* orthorhombic Al4GaP4As [Imm2, #44]: DFT-PBEsol conventional cell volume 417.0 Å³, number of atoms in the cell 20, volume per atom 20.85 Å³
* tetragonal Al2TeSe4 [I4/m, #87]: PET-OMAD-S (machine-learned potential) conventional cell volume 350.6 Å³, number of formula units Z 2
* trigonal Al3PAsSb [P3m1, #156]: DFT-PBE conventional cell volume 148.0 Å³, number of atoms in the cell 6
* trigonal SnTiSSe3 [P3m1, #156]: r2SCAN+D3(BJ) conventional cell volume (6 atoms) 140.1 Å³
* W2MnB2 [Immm]: DFT-r2SCAN conventional cell volume 105.1 Å³, number of atoms in the cell 10
* tetragonal Al2GeS [I-42d, #122]: PET-OMat-S (machine-learned potential) conventional cell volume 357.9 Å³, number of formula units Z 4
* tetragonal Zr3TaSi4Te4 [I4mm, #107]: rVV10 conventional cell volume 550.1 Å³, number of atoms in the cell 24, volume per atom 22.92 Å³
* Ga3PAsSb [Cm]: DFT-PBE conventional cell volume (12 atoms) 295.2 Å³, volume per atom 24.60 Å³